## NbTaHfC₃ in Imm2, #44, -1.5% [100] uniaxial strain
r2SCAN meta-GGA results
longest distance from Ta to its first shell of neighbours: 2.267 Å
mean transverse strain: 0.331 %